First-principles data

When rhombohedral IrF3(10-14)/ferroelectric orthorhombic HfO2(110) is calculated with r2SCAN+rVV10, the work of separation is 3.41 J/m², the shortest distance across is 2.00 Å and the interface dipole is 2.38 eV. We ran r2SCAN+rVV10 on cubic Ca(111)/α2-Ti3Al(0001) and found that its work of separation is 2.19 J/m², its shortest distance across is 2.97 Å and its contact potential is -1.14 eV. We ran r2SCAN+rVV10 on tetragonal SnO2(110)/tetragonal CaO2(001) and found that its work of separation is 0.74 J/m², its shortest distance across is 2.35 Å and its interface dipole is 0.58 eV. We ran r2SCAN+rVV10 on trigonal ZrTe2(0001)/orthorhombic Zn2SnO4(011) [spinel (111)], fit 2 (remark: this method failed a lab check: work of separation) and found that its work of separation is 0.319 J/m². We ran r2SCAN+rVV10 on hexagonal MoN(10-10)/half-Heusler NbFeSb(100) (remark: this method failed a lab check: work of separation) and found that its work of separation is 3.00 J/m². When α-Al(111)/cubic PtAl(100), fit 4 is calculated with r2SCAN+rVV10, the work of separation is 2.58 J/m², the shortest distance across is 2.48 Å and the contact potential is -0.393 eV. We ran r2SCAN+rVV10 on P63/mmc PtSb(10-11) on P63/mmc Ti2AlN(10-10) and found that its work of separation is 2.61 J/m², its shortest distance across is 2.12 Å and its contact potential is 0.970 eV. When C15 NdMg2(111)/monoclinic As2Te3(100) is calculated with r2SCAN+rVV10 (remark: this method failed a lab check: work of separation), the work of separation is 1.61 J/m². When the Cu3Au(111)–WC-ended ζ-Fe2N-structured W2C(110) interface is calculated with r2SCAN+rVV10, the work of separation is 3.35 J/m², the work of adhesion (at most twice the metal's surface energy) is 3.26 J/m², the contact angle is 0 degrees and the spacing is 1.49 Å. We ran r2SCAN+rVV10 on tetragonal V3B2(100)/orthorhombic NiSi(001) and found that its work of separation is 4.57 J/m², its shortest distance across is 1.99 Å and its contact potential is -1.03 eV. When I-43m Li3NbO4(100) on F-43m InP(100), fit 2 is calculated with r2SCAN+rVV10, the work of separation is 0.601 J/m², the shortest distance across is 2.20 Å and the interface dipole is -1.00 eV. When hexagonal MoS2(0001)/orthorhombic PbZrO3(100) is calculated with r2SCAN+rVV10, the work of separation is 0.297 J/m², the shortest distance across is 2.85 Å and the interface dipole is -0.0968 eV. We ran r2SCAN+rVV10 on orthorhombic Au2O3(110)/rhombohedral KTbS2(10-14) and found that its work of separation is 2.72 J/m², its shortest distance across is 2.25 Å and its interface dipole is 1.73 eV. We ran r2SCAN+rVV10 on trigonal MgCl2(0001)/tetragonal AgInSe2(103), fit 2 and found that its work of separation is 0.139 J/m², its shortest distance across is 3.38 Å and its interface dipole is -0.0504 eV. When hexagonal PtSn(10-10)/C15 YRh2(100) is calculated with r2SCAN+rVV10, the work of separation is 3.19 J/m², the shortest distance across is 2.61 Å and the contact potential is 0.85 eV. When P6/mmm SrPd5(0001) on Pm-3m MgAg(111) is calculated with r2SCAN+rVV10, the work of separation is 3.19 J/m², the shortest distance across is 2.51 Å and the contact potential is 1.66 eV. When chalcopyrite AgInTe2(110)/cubic CdTe(110) is calculated with r2SCAN+rVV10, the work of separation is 0.74 J/m², the shortest distance across is 2.76 Å and the interface dipole is 0.09 eV. When face-centered cubic Ag(111)/palmierite-type Sr3V2O8(0001) is calculated with r2SCAN+rVV10 (remark: this method failed a lab check: work of separation), the work of separation is 0.555 J/m². We ran r2SCAN+rVV10 on Fm-3m Mg2Si(110) on Fm-3m Xe(110), fit 3 and found that its work of separation is 0.165 J/m², its shortest distance across is 3.56 Å and its interface dipole is 0.919 eV. We ran r2SCAN+rVV10 on monoclinic Ba2Bi2O5(100)/wurtz-stannite Cu2MgSiS4(010) and found that its work of separation is 0.619 J/m², its shortest distance across is 1.63 Å and its interface dipole is -2.55 eV. When cubic Si(110)/cubic SiGe(110), fit 2 is calculated with r2SCAN+rVV10, the work of separation is 2.65 J/m², the shortest distance across is 2.37 Å and the interface dipole is 0.09 eV. We ran r2SCAN+rVV10 on D03 Fe3Si(110)/orthorhombic PbZrO3(001) (remark: this method failed a lab check: work of separation) and found that its work of separation is 1.53 J/m². We ran r2SCAN+rVV10 on cubic LaRu2(110)/cubic ScAuSn(110) (remark: this method failed a lab check: work of separation) and found that its work of separation is 2.86 J/m². We ran r2SCAN+rVV10 on Pm-3m Ti3AlC(110) on Fm-3m YB12(110) and found that its work of separation is 5.60 J/m², its shortest distance across is 2.10 Å and its contact potential is -1.98 eV.